Calculated properties

- monoclinic Na6I5Cl (C2/m): r2SCAN+rVV10 nearest neighbours (Na–Cl) 2.94 Å, nearest neighbours (Na–I) 3.12 Å
- Ba2LiO3 (Immm): GAM density of states within about 0.2 eV of the Fermi level 1.548 states/eV per atom